Compound & Space group & Case & experiment & Functional & Refractive index at 589 nm including excitonic effects \\
\hline
gallium nitride & Cmc2$_1$, #36 & - & GaN (wurtzite, P63mc): refractive index 2.3 (at 1550 nm) & HSE06+BSE & 2.474 \\
Al$_5$Ga$_3$N$_8$ & C222, #21 & uniaxial [100] strain of +1.5% & - & HSE06+BSE & 2.395 \\
NiAs-type magnesium selenide & - & - & MgSe (phase not stated): refractive index 2.42 (at 589 nm) & HSE06+BSE & 2.800 \\
Al3BN4 & P-43m & +1% biaxial strain in the (110) plane, other dimensions held & - & HSE06+BSE & 2.232 \\
MgTe & R-3m & -2% uniaxial strain along [11-20] & - & HSE06+BSE & 2.632 \\
aluminum nitride & F-43m, #216 & pressurized to 12 GPa & AlN (phase not stated) at ambient pressure: refractive index 2.2 (visible light) & G0W0+BSE & 2.167 \\
SrK$_2$S$_2$ & P-3m1, #164 & - & - & HSE06+BSE & 2.284 \\
SrCaAl2Si2O8F2 & C2 & -0.75% biaxial strain in the (010) plane & - & G0W0+BSE & 1.702 \\
Sr$_3$Ta$_2$O$_8$ & R-3m, #166 & - & - & HSE06+BSE & 1.940 \\